Simulation summary

RuRh2In (Fm-3m) was studied in DFT (LDA) (remark: another spin order may be lower), where its total moment μ_tot equals 2.23 μB per formula unit.

NaYMgCl6 (C2) was studied in r2SCAN+rVV10, where its total magnetic moment per formula unit equals 0.00 μB.

Within DFT-r2SCAN, Bi2ZnO6 (P42/mnm) is found to have a magnetic moment of 0.00 μB/formula unit.

Within r2SCAN+U+rVV10, Tl2MoCl6 (I4/mmm) is found to have a total spin moment of 0.00 μB/formula unit.